DFT results

crystal & space group & case & method & result \\
\hline
orthorhombic AsCl3 & P2_12_12_1 & - & r2SCAN+rVV10 & calculated Eg^dir 4.45 eV \\
orthorhombic Cr5F11 & Amm2 & - & r2SCAN+U & volume per atom 14.0 Å^3/atom \\
monoclinic Be2BPN4 & Pc & - & DFT (r2SCAN) & net magnetic moment μ 0.00 Bohr magnetons per atom \\
inverse spinel Mn2NiO4 & Imma & start: r²SCAN & spin-polarised G0W0 from r2SCAN & r²SCAN-based G₀W₀ offset of the lowest unoccupied d level above the conduction band edge 0.00 eV \\